compound  symmetry  theory  result
HfSb6SiTe12  P3m1, no. 156  r2SCAN+rVV10  cell volume V (20 atoms) 656.6 Å³
CaScPt2Ga  I-4m2  r2SCAN  cell volume V (Z = 2) 202.5 Å³
CrBiCl6  P-31c, no. 163  r2SCAN+rVV10  cell volume V 424.3 Å³; number of atoms in the cell 16
Pt2KGe  I4/mcm, no. 140  r2SCAN  cell volume V (32 atoms) 865.6 Å³
CoFe5  P-62m, no. 189  MACE-MPA-0 (machine-learned potential)  cell volume V (Z = 1) 70.42 Å³; volume per atom 11.74 Å³
HfPd6Ge4  P-6m2, no. 187  PET-OMat-S (machine-learned potential)  cell volume V 179.2 Å³; number of atoms in the cell 11
rutile NbO2  -  PBEsol  cell volume V 69.93 Å³; number of formula units Z 2
TiInO3  Pm-3m, no. 221  MACE-MPA-0 (machine-learned potential)  cell volume V 61.09 Å³; number of formula units Z 1; volume per atom 12.22 Å³
Sr2TaNbO7  Cm  r2SCAN  cell volume V (22 atoms) 392.1 Å³
beta-Fe2PO5  -  r2SCAN  cell volume V 356.2 Å³; number of atoms in the cell 32
CrMgAgF6  P-31c, no. 163  r2SCAN+U  cell volume V (18 atoms) 242.6 Å³
ilmenite SnZnO3  -  PET-MAD-S 1.6 (machine-learned potential)  cell volume V (hexagonal axes) 342.0 Å³; number of atoms in the cell 30; volume per atom 11.40 Å³